Calculated properties

Li3SrCaPN4 (P21) was studied in r2SCAN+U ΔSCF, scaled to measurement, where its estimated lowest 4f→5d absorption energy of Ce³⁺ equals 1.82 eV.